Simulation summary

Task: estimate the PET-OMat-S (machine-learned potential) result for B2AsSb (R3m).
Answer: unit cell volume (hexagonal axes, Z = 3) 194.6 Å³

Task: estimate the DFT-PBE result for ScH2Cl (P6/mmm).
Answer: unit cell volume (Z = 1) 54.56 Å³

Q: What does DFT (r2SCAN) give for Hg2CdTe3 (Cc)?
A: The unit cell volume (Z = 4) is 850.1 Å³.

Q: What does DFT (r2SCAN) give for LaCd4 (I4/mmm)?
A: The unit cell volume (Z = 2) is 246.9 Å³ and the volume per atom is 24.69 Å³.

Task: estimate the PET-MAD-S 1.6 (machine-learned potential) result for Sn3Si3Ge2 (Cm).
Answer: unit cell volume 419.3 Å³ and number of formula units Z 2

Task: estimate the SevenNet-0 (machine-learned potential) result for Fe7Pt (I4/mmm).
Answer: unit cell volume 199.3 Å³ and number of atoms in the cell 16

Task: estimate the r2SCAN+rVV10 result for YScCF2 (P3m1).
Answer: unit cell volume 65.85 Å³ and number of formula units Z 1

Task: estimate the DFT (r2SCAN) result for chalcopyrite BeSiN2 (I-42d).
Answer: unit cell volume (16 atoms) 133.1 Å³